First-principles data

Crystal  Space group  Functional  Result
trigonal Rb<sub>3</sub>Cu<sub>2</sub>HgCl<sub>9</sub>  P-3m1  r2SCAN+U+rVV10  convex hull distance ΔE<sub>hull</sub> 39 meV/atom; total DOS at the Fermi energy 0.14 per eV per atom; γ<sub>band</sub> 4.8 mJ/(mol K²); theoretical density 4.10 g/cm³; formation energy with SOC -1.352 eV per atom
orthorhombic V<sub>3</sub>F<sub>10</sub>  Pmma  r2SCAN+U  convex hull distance ΔE<sub>hull</sub> 55 meV/atom; total DOS at the Fermi energy 0.26 per eV per atom; γ<sub>band</sub> 7.9 mJ/(mol K²); theoretical density 3.39 g/cm³